| formula | space group | method | remark | result |
|---|---|---|---|---|
| MgCdB2O5 | Pc | r²SCANh | - | cell volume V 184.5 Å³; number of atoms in the cell 18 |
| 211 MAX phase Hf2AlC | - | N12 | - | cell volume V (8 atoms) 128.7 Å³ |
| Cu3FeGaRh3O9 | P3m1 | r²SCAN+U+rVV10 | - | cell volume V 192.8 Å³; number of atoms in the cell 17 |
| sodium iron arsenide (NaFeAs) | P4/nmm | PBE | - | cell volume V (Z = 2) 109.6 Å³ |
| VCr intermetallic | Pm-3m | r2SCAN | - | cell volume V 25.50 Å³; number of formula units Z 1 |
| YIn2AlN4 | Cmmm | SevenNet-0 (machine-learned potential) | - | cell volume V 197.0 Å³; number of atoms in the cell 16 |
| Ru2PtCuAl2 intermetallic | P-4m2 | MACE-MPA-0 (machine-learned potential) | - | cell volume V (6 atoms) 100.9 Å³ |
| RuCo2Al3 | P4/mmm | LDA | - | cell volume V 70.15 Å³; number of formula units Z 1; volume per atom 11.69 Å³ |
| CoNiSi4 | R-3m | r2SCAN | - | cell volume V (hexagonal axes) 227.4 Å³; number of formula units Z 3; volume per atom 12.63 Å³ |
| CsRbCdNiF6 | F-43m | LDA+U | not the ground state | cell volume V 581.7 Å³; number of atoms in the cell 40 |
| Y6Sb3Te2Se | C2/m | r2SCAN | - | cell volume V 688.7 Å³; number of atoms in the cell 24 |
| CuAl2AsSe2 | I-4m2 | r2SCAN | - | cell volume V 264.4 Å³; number of formula units Z 2 |
| Cs2SnBr4I2 | I4/mmm | HSE06 | - | cell volume V (18 atoms) 749.4 Å³ |
| rubidium lithium zirconium telluride (Rb2Li2ZrTe4) | P42/mcm | r2SCAN | - | cell volume V 658.6 Å³; number of formula units Z 2; volume per atom 36.59 Å³ |
| yttrium platinum indium phosphide (YPt2InP) | P4/nmm | PET-MAD-S 1.6 (machine-learned potential) | - | cell volume V 195.4 Å³; number of atoms in the cell 10; volume per atom 19.54 Å³ |
| Ti2CuAl3 intermetallic | R-3m | MACE-MPA-0 (machine-learned potential) | - | cell volume V (hexagonal axes) 276.0 Å³; number of atoms in the cell 18 |
| AlGaB2P4 | P-42m | MACE-MPA-0 (machine-learned potential) | - | cell volume V 125.2 Å³; number of formula units Z 1 |
| Ba2Ag2ZnO2S2 | I4/mmm | SevenNet-0+D3(BJ) (machine-learned potential) | - | cell volume V 335.2 Å³; number of atoms in the cell 18; volume per atom 18.62 Å³ |
| Al3GaP2As2 | Pmm2 | LDA | - | cell volume V 169.5 Å³; number of formula units Z 1 |
| Sc6Ni5Al7 intermetallic | P-6 | PBE | - | cell volume V 295.2 Å³; number of formula units Z 1 |
| CaAuBi | P63mc | r2SCAN | - | cell volume V (Z = 2) 157.1 Å³ |
| YAuZn4 intermetallic | P-6m2 | r2SCAN | - | cell volume V 103.6 Å³; number of formula units Z 1 |
| Ru3Al2Si4 | Cmcm | r2SCAN | - | cell volume V 504.0 Å³; number of formula units Z 4 |
| Si2CGe | P3m1 | PET-OMat-S (machine-learned potential) | - | cell volume V (Z = 2) 121.9 Å³ |
| Zr3Rh intermetallic | P4/mmm | r2SCAN | - | cell volume V (Z = 1) 81.00 Å³; volume per atom 20.25 Å³ |
| molybdenum ruthenium germanide (MoRu3Ge4) | R3 | PET-OMAD-S (machine-learned potential) | - | cell volume V (hexagonal axes) 343.8 Å³; number of atoms in the cell 24 |
| magnesium zinc telluride (Mg2ZnTe3) | Cc | r2SCAN | - | cell volume V 768.1 Å³; number of atoms in the cell 24 |
| copper oxide (Cu23O12) | P222 | r²SCAN+U+rVV10 | - | cell volume V 438.5 Å³; number of atoms in the cell 35 |
| rhombohedral Bi | R-3m | LDA | - | cell volume V (hexagonal axes) 203.4 Å³; number of atoms in the cell 6 |
| Y2ScAlO6 | R-3 | PBEsol | - | cell volume V (hexagonal axes) 337.5 Å³; number of formula units Z 3 |
| TaBSi2 | P3m1 | rSCAN | - | cell volume V (4 atoms) 54.81 Å³; volume per atom 13.70 Å³ |
| aluminum gallium antimonide (Al3GaSb4) | P-43m | LDA | - | cell volume V 225.9 Å³; number of formula units Z 1 |